Calculated properties

| crystal | space group | system | theory | remark | result |
|---|---|---|---|---|---|
| Mg2CoI6 | #162 | - | r2SCAN+U+rVV10 | - | electron density of states mass 4.8 m_e; effective density of conduction states at 300 K 2.6e+20 per cm³; distance to the next conduction band of its spin 0.30 eV; hole mass 1.9 m_e; hole density of states mass 5.7 m_e; effective density of valence states at 300 K 3.4e+20 per cm³ |
| AgGeSbO5 | C2/c | Ge on Sb's site, in the growth that favours it most | r2SCAN with HSE06 band edges | further charges may be stable | formation energy with Fermi level at valence band top (charge 0) 1.40 eV; formation energy with Fermi level at valence band top (charge -1) 2.60 eV |